Compound  Symmetry  Case  Method  Remark  Result
triclinic RhScSrS4  P-1, no. 2  -  r²SCAN  -  theoretical density 3.83 g/cm^3; E_compound − E_competing phases 34 meV per atom; cohesive energy 4.99 eV per atom
cubic WBa3O6  Fm-3m, no. 225  W 4f, reference: tungsten, in space group 229  r²SCAN  -  EB referred to the valence-band maximum (VBM) 32.91 eV; BE shift 1.51 eV; initial-state contribution to the binding energy shift -0.09 eV; final-state contribution to the core-level shift 1.60 eV
Ba8Al10O5(BO3)12  P-1  -  r²SCAN  -  mean Bader basin volume V_Bader of Ba 23.9 Å3; mean Bader basin volume V_Bader of Al 3.5 Å3; mean Bader basin volume V_Bader of B 1.6 Å3; mean Bader basin volume V_Bader of O 16.5 Å3
hexagonal AlNbTi2B8  P6/mmm, no. 191  -  r²SCAN  metallic, and in good metals electrons carry most of the heat  Pugh's ductility index (B/G) 1.27; longitudinal wave velocity 10.2 km/s; transverse speed of sound 6.35 km/s; mean acoustic wave velocity 7.00 km/s; Debye temperature 1013 K; minimal lattice thermal conductivity (k_min) 3.0 W/m-K
P63/mmc ruthenium (10-11) covered by Pnma trinickel boride (011), coincidence cell 2  -  -  r2SCAN+rVV10  -  work of separation per unit area 4.77 J/m^2; shortest nearest-neighbor distance across the interface 2.19 Å; contact potential difference -0.130 eV
WC-type NbN  P-6m2  +3.6% shear strain between [11-20] and [0001]  PBEsol+DMFT  -  largest persistent d-electron local moment in the paramagnet 0.044 μ_B; maximum short-time (τ = 0) d-shell moment 1.568 μ_B; mass enhancement m*/m 1.079
tetragonal PdNi9Fe2  P4/mmm, no. 123  -  r²SCAN  -  DOS at EF 0.69 per eV per atom
C8H10CdK2N2  C2/c  -  r2SCAN+rVV10  -  C11 15.2 GPa; C12 6.5 GPa; C13 9.1 GPa; C22 18.5 GPa; C23 8.1 GPa; C33 18.4 GPa
monoclinic GaInSe3  C2/m, no. 12  -  r2SCAN+rVV10  -  Vzz at the In nucleus 11.1 ×10²¹ V/m²; ηQ(In) 0.15; absolute value of the nuclear quadrupole coupling constant of indium 208 MHz; highest pure quadrupole resonance frequency of indium 34.6 MHz; Vzz at the Ga nucleus 8.35 ×10²¹ V/m²; ηQ(Ga) 0.72
tetragonal Ag2Pd9Mo  P4/mmm, no. 123  -  r²SCAN  -  DOS at EF 0.87 per eV per atom
orthorhombic In5Pt3Ca2  Cmc21, no. 36  -  r²SCAN  -  DOS at EF with SOC 0.46 per eV per atom
orthorhombic Hf4LiN5  Immm, no. 71  -  r²SCAN  -  volume per atom 11.3 Å³ per atom
tetragonal Hf2Ba3O7  I4/mmm, no. 139  -  r²SCAN  -  ab-plane effective electron mass 0.48 m₀; conduction-band effective mass along c 3.5 m₀
Ga2SnO4  Ama2  -  HSE  -  calculated smallest direct gap 4.25 eV; theoretical density 5.05 g/cm^3; E_compound − E_competing phases 51 meV per atom
tin selenide/bismuth telluroiodide bilayer  -  -  r2SCAN+rVV10  unreliable, as it has next to no gap  interlayer adhesion energy 14.94 meV/Å²; d_interlayer 3.489 Å
La3RuAu  Pnma  -  r²SCAN  -  gold 5d occupation number per atom 9.6; DOS-weighted average of E − EF over occupied Au 5d states -4.90 eV
Pd2HfIn  P4/mmm  -  r²SCAN  -  indium 5p occupation number per atom 2.2; DOS-weighted average of E − EF over occupied In 5p states -3.25 eV
triclinic C4H5N3O2  P1, no. 1  P = 2 GPa  HSE06+D3  -  distance from C to its farthest first-shell neighbor 1.403 Å; ΔV/V0 -10.08 %
orthorhombic ZnSrBaP2  Cmc21, no. 36  evaluated at temperature T = 600 K  r2SCAN+rVV10  -  lattice thermal conductivity (kL) 0.86 W/m-K; monoisotopic lattice thermal conductivity 0.87 W/m-K; phonon thermal conductivity κph in grains of size 100 nm 0.74 W/m-K; thermal diffusivity of the lattice 0.56 mm²/s; ρc_v 1.54 MJ/(m³ K); heat-capacity-weighted anharmonic phonon linewidth as a percentage of frequency 7.0
mullite-type Al8O18B4  -  (1 0 0) surface, O (out of 3 O) termination above O (out of AlO5), half a layer of Al, O, AlO4 (out of AlO5), 2 O (out of 3 O) and B, from the bulk band edges  HSE  -  E_vac − E_CBM 3.51 eV
tetragonal MgBaO2  P4/nmm, no. 129  O self-interstitial  r2SCAN with HSE06 band edges  further charges may be stable  no-phonon line energy for hole trapping by the defect in charge state -1 2.45 eV; classical hole capture barrier (q = -1) 0.04 eV
rhombohedral Fe7Mn2Hf3  R-3m, no. 166  -  r2SCAN + SOC  -  μ_orb of Mn (spins ∥ c) -0.027 μ_B
TiNi2Pt10Zn3  P4/mmm  (001) surface  r²SCAN  -  surface energy per unit area 2.06 J/m^2
tetragonal Sn5SrBa4O15  P4/mmm, no. 123  (1 0 2) surface, SrO termination above SnO2, from the bulk band edges  r²SCAN  -  E_vac − E_CBM 3.62 eV
orthorhombic Ga2Rb2P2S9  Pmn21, no. 31  -  r²SCAN  -  powder SHG coefficient 5.58 pm/V; max. d_SHG (all polarizations parallel) 9.17 pm/V; Miller δ 0.225 pm/V
Zr2N2O  I4/mmm  -  SevenNet-l3i5+D3(BJ) (machine-learned potential)  -  volume per atom 18.1 Å³ per atom
hexagonal GaPd2Mg  P63/mmc, no. 194  neutral Pd on the Ga site, 32-atom simulation cell, with respect to the elemental phases  TM  doubtful: it includes the strain energy of another functional's geometry  E_form 1.49 eV
rhombohedral Zn2MgLa4  R-3m, no. 166  -  r²SCAN  -  formation enthalpy -0.16 eV per atom
BiZn2SbO6  R3  -  r²SCAN  -  frequency of the strongest Raman-active phonon 105 cm-1; percentage share of the strongest Raman line in the spectrum's area 14; scattering efficiency of the strongest Raman line 180 ×10⁻⁹ per cm per sr; Raman scattering efficiency dS/dΩ summed over all modes 1200 ×10⁻⁹ per cm per sr; mean ε∞ 4.59
orthorhombic Nb2Ba2O7  Cmc21, no. 36  N on the O site, Wyckoff position 4a (0, 0.15, 0.98)  r2SCAN with HSE06 band edges  -  zero-phonon line for electron capture in charge state 0 2.35 eV; lattice relaxation energy for electron capture by the 0 charge state 1.35 eV; mean phonon energy ħω for electron capture at q = 0 52 meV; Huang–Rhys factor S (lower bound, electron capture, q = 0) 25.8; classical ΔEb for nonradiative electron capture at charge 0 0.18 eV; emission peak energy for radiative electron capture in charge state 0 1.00 eV
orthorhombic IrMnSi  Pnma, no. 62  -  r²SCAN  -  K0 181 GPa
Ba(AsF6)2  P1  Ge on As's site, site 1a at 0.9 0.67 0.74  r2SCAN+rVV10 with HSE06 band edges  further charges may be stable  (+1/0) thermodynamic transition level below the conduction band edge 7.44 eV; (0/-1) thermodynamic transition level above the valence band edge 2.57 eV; (0/-1) thermodynamic transition level below the conduction band edge 5.48 eV